Ti3CrB4 (Pmmm) by r²SCAN => formation energy from the elements -0.83 eV per atom